Compound; Space group; Theory; Partial DOS of Y 4d states at EF per eV and Y atom; Partial DOS of Bi 6s states at EF per eV and Bi atom; Partial DOS of Bi 6p states at EF per eV and Bi atom; Partial DOS of Sb 5s states at EF per eV and Sb atom; Partial DOS of Sb 5p states at EF per eV and Sb atom; Partial DOS of Te 5s states at EF per eV and Te atom
Y8Bi3SbTe4; R-3m; r2SCAN+rVV10; 0.64; 0.004; 0.095; 0.005; 0.074; 0.006